DFT results

orthorhombic nickel fluoride in Pbcn | r2SCAN+U shifted to the HSE06 gap | n (E ∥ a, λ = 589 nm): 1.56 | refractive index nb at 589 nm: 1.57 | RI at 589 nm (along c): 1.59; vs measured: NiF2 (P42/mnm): refractive index = 1.561 (at 589 nm, along c); NiF2 (tetragonal, P42/mnm): refractive index = 1.526 (at 589 nm, in the basal plane)
LiCd2InS4 in I-42m | r2SCAN shifted to the HSE06 gap | n(E ⊥ c) at 589 nm: 2.34 | RI at 589 nm (along c): 2.35
monoclinic Cs4AsBr in C2/c | r2SCAN+rVV10 shifted to the HSE06 gap | index of refraction at 589 nm along a principal axis tilted 21° from a: 1.27 | principal index of refraction at λ = 589 nm with vibration direction 53° from c: 2.09 | refractive index nb at 589 nm: 2.31
orthorhombic CsZnTiOF5 in Imma | r2SCAN shifted to the HSE06 gap | n (E ∥ a, λ = 589 nm): 1.88 | refractive index nb at 589 nm: 1.59 | RI at 589 nm (along c): 1.60
tetragonal TlMgBr2Cl in P4/mmm | r2SCAN shifted to the HSE06 gap+SOC | n(E ⊥ c) at 589 nm: 2.06 | RI at 589 nm (along c): 2.08
tetragonal tungsten trioxide in P-421m | r2SCAN shifted to the HSE06 gap | n(E ⊥ c) at 589 nm: 2.44 | RI at 589 nm (along c): 2.21; vs measured: WO3 (P21/c): refractive index = 2.3
triclinic Hf2ON2 in P1 | r2SCAN shifted to the HSE06 gap | principal index of refraction at λ = 589 nm with vibration direction 38° from c: 2.57 | refractive index at 589 nm for light polarized at 20° to b: 2.58 | principal index of refraction at λ = 589 nm with vibration direction 52° from c: 2.60
orthorhombic LaBiGeO5 in Pbca | r2SCAN shifted to the HSE06 gap | n (E ∥ a, λ = 589 nm): 2.05 | refractive index nb at 589 nm: 2.03 | RI at 589 nm (along c): 2.04
triclinic BeCrSnF6 in P1 | r2SCAN+U+rVV10 shifted to the HSE06 gap | refractive index at 589 nm for light polarized at 43° to b: 1.59 | principal index of refraction at λ = 589 nm with vibration direction 36° from c: 1.61 | principal index of refraction at λ = 589 nm with vibration direction 55° from c: 1.63
FePO4 in P-1 | r2SCAN+U shifted to the HSE06 gap | refractive index at 589 nm for light polarized at 25° to b: 1.77 | principal index of refraction at λ = 589 nm with vibration direction 39° from c: 1.81 | index of refraction at 589 nm along a principal axis tilted 35° from a: 1.81
Co2V2O7 in P21/c | r2SCAN+U shifted to the HSE06 gap | index of refraction at 589 nm along a principal axis tilted 38° from a: 2.27 | principal index of refraction at λ = 589 nm with vibration direction 49° from c: 2.37 | refractive index nb at 589 nm: 2.39
rhombohedral Mg2FeSbO6 in R3 | r2SCAN+U shifted to the HSE06 gap | n(E ⊥ c) at 589 nm: 2.00 | RI at 589 nm (along c): 1.98
LuSc(BO3)2 in R-3 | r2SCAN shifted to the HSE06 gap | n(E ⊥ c) at 589 nm: 1.83 | RI at 589 nm (along c): 1.77
triclinic C15H7NO3S in P-1 | r2SCAN+rVV10 shifted to the HSE06 gap | refractive index at 589 nm for light polarized at 18° to b: 1.59 | index of refraction at 589 nm along a principal axis tilted 16° from a: 2.28 | principal index of refraction at λ = 589 nm with vibration direction 35° from c: 2.88
alpha-Sr2VO4 in I4/mmm | r2SCAN+U shifted to the HSE06 gap | n(E ⊥ c) at 589 nm: 2.09 | RI at 589 nm (along c): 2.21
monoclinic NaBiCd2Cl8 in P2/m | r2SCAN shifted to the HSE06 gap+SOC | principal index of refraction at λ = 589 nm with vibration direction 35° from c: 2.04 | index of refraction at 589 nm along a principal axis tilted 35° from a: 2.06 | refractive index nb at 589 nm: 2.07
monoclinic Ba2TbAg5S6 in C2/m | r2SCAN shifted to the HSE06 gap | refractive index nb at 589 nm: 2.64 | index of refraction at 589 nm along a principal axis tilted 29° from a: 2.70 | principal index of refraction at λ = 589 nm with vibration direction 35° from c: 2.74
tetragonal Ti2Ni2AlBi in I-42d | r2SCAN shifted to the HSE06 gap+SOC | n(E ⊥ c) at 589 nm: 4.71 | RI at 589 nm (along c): 4.26
Na5GeP3 in P21/c | r2SCAN shifted to the HSE06 gap | refractive index nearly perpendicular to (100) at a wavelength of 589 nm: 3.03 | refractive index nb at 589 nm: 3.11 | principal index of refraction at λ = 589 nm with vibration direction 8° from c: 3.20
trigonal CaInAlF6 in P312 | r2SCAN shifted to the HSE06 gap | n(E ⊥ c) at 589 nm: 1.57 | RI at 589 nm (along c): 1.55
monoclinic Mg5CrSe6 in C2/m | r2SCAN shifted to the HSE06 gap | principal index of refraction at λ = 589 nm with vibration direction 30° from c: 2.27 | refractive index nb at 589 nm: 2.38 | index of refraction at 589 nm along a principal axis tilted 11° from a: 2.51
triclinic KCoFe2Cl8 in P1 | r2SCAN+U+rVV10 shifted to the HSE06 gap | refractive index at 589 nm for light polarized at 47° to b: 1.90 | index of refraction at 589 nm along a principal axis tilted 43° from a: 1.91 | principal index of refraction at λ = 589 nm with vibration direction 40° from c: 1.92
triclinic TlNpO3(TeO3) in P1 | r2SCAN shifted to the HSE06 gap+SOC | index of refraction at 589 nm along a principal axis tilted 34° from a: 1.98 | principal index of refraction at λ = 589 nm with vibration direction 52° from c: 2.17 | principal index of refraction at λ = 589 nm with vibration direction 41° from c: 2.32
AuInSnSe3 in Cmcm | r2SCAN+rVV10 shifted to the HSE06 gap | n (E ∥ a, λ = 589 nm): 4.41 | refractive index nb at 589 nm: 4.79 | RI at 589 nm (along c): 4.98